DFT results

MoO4Sr2 (space group Cmce), ion: O, by: vacancy, directions: 1; r2SCAN+U+rVV10 (on a learned potential's structures, which DFT didn't relax again where its forces were small, with any size correction from that potential's own relaxations) (remark: here with no correction for the supercell's size); diffusion barrier of oxygen vacancies along the easiest route 0.53 eV